Computed values

We ran G₀W₀@r2SCAN on calcium tungsten oxide (Ca7W4O19) (C2/m) and found that its electrons' onset of fast impact ionisation by G0W0 is 9.12 eV, its computed band gap by G0W0, as the ionisation rates use it is 4.65 eV, its holes' onset of fast impact ionisation by G0W0 is 16.7 eV and its lifetime of electrons 15 eV above the conduction bottom by G0W0 is 1.09 fs. When K3MoO3(PO4) (C2/m) (for T = 300 K) is calculated with r²SCAN, the cubic forces at classical thermal displacements percent of harmonic is 16. We ran r2SCAN+rVV10 shifted to the HSE06 gap on RbLuMgS3 (Cmcm) and found that its refractive index at long wavelengths is 2.08, its electronic permittivity is 4.32, its refractive index at 589 nm is 2.15, its birefringence at long wavelengths is 0.086, its birefringence at 589 nm is 0.104 and its Abbe number is 20. We ran r²SCAN on scandium silver silicide (ScAg6Si2) (P4/mmm) and found that its volume is 17.4 Å³ per atom. We ran LDA on the (0001) face of YAgSSe (R-3m) (thickness t = 10.9 Å) and found that its surface ionization energy is 6.46 eV. We ran r²SCAN on Fr2MgZn3F12 (R-3m) and found that its field gradient Vzz (Zn) is -0.69 ×10²¹ V/m², its field gradient's asymmetry (Zn) is 0.56, its quadrupole coupling size (Zn) is 2.03 MHz and its highest NQR line (Zn) is 0.577 MHz. We ran HSE06 + spin-orbit coupling on holes in Zn2GeTe4 (I-42m) and found that its Seebeck coefficient at 900 K (doping 1e+18 per cm³) is 538 μV/K, its Seebeck coefficient at 900 K (doping 1e+19 per cm³) is 431 μV/K, its Seebeck coefficient at 900 K (doping 1e+20 per cm³) is 241 μV/K and its Seebeck coefficient at 900 K (doping 1e+21 per cm³) is 91 μV/K. When electron transport in calcium magnesium molybdenum oxide (Ca2MgMoO6) (P2_1/c) is calculated with r2SCAN + spin-orbit coupling, the Seebeck coefficient at 900 K (doping 1e+18 per cm³) is -808 μV/K, the Seebeck coefficient at 900 K (doping 1e+19 per cm³) is -610 μV/K, the Seebeck coefficient at 900 K (doping 1e+20 per cm³) is -412 μV/K and the Seebeck coefficient at 900 K (doping 1e+21 per cm³) is -219 μV/K.